Computed values

Compound & Symmetry & Method & Remark & Result \\
\hline
CuAgIn2S4 & I-4 & LDA & - & unit cell volume (16 atoms) 344.1 Å³ \\
D022-TiGa3 & I4/mmm & r2SCAN & - & unit cell volume 123.5 Å³; number of formula units Z 2 \\
Hf4GaS8 & F-43m & HSE06 & - & cell volume (Z = 4) 1132 Å³; volume per atom 21.78 Å³ \\
MgHf$_2$O$_5$ & Cmcm & SevenNet-0 (machine-learned potential) & - & cell volume (32 atoms) 432.1 Å³ \\
Cr3Ge & Pm-3n & MACE-MPA-0 (machine-learned potential) & - & volume of the unit cell (8 atoms) 96.55 Å³ \\
LiSe & P6$_3$/mmc & PBEsol & - & cell volume V 150.0 Å³; number of atoms in the cell 8 \\
FeCo$_2$Pt & P4/mmm & HISS & doubtful: it relaxed to a cell whose proportions differ from the given one's by over 8% & cell volume (Z = 1) 52.48 Å³ \\
InBO2 & P63/m & r2SCAN & - & unit-cell volume 529.0 Å³; number of atoms in the cell 24 \\
PtSnSb & P2/m & r2SCAN & - & unit cell volume (6 atoms) 142.3 Å³ \\
KNaAg2Zn2Si2O8 & P1 & r2SCAN & - & cell volume V 211.4 Å³; number of formula units Z 1 \\
Ba$_2$SrCa$_{15}$ & C2/m & r2SCAN & - & volume of the conventional unit cell 1656 Å³; number of formula units Z 2 \\
BaSr$_2$Fe$_2$PbO$_9$ & P$\bar{3}$m1 & r2SCAN & - & cell volume (Z = 1) 191.8 Å³ \\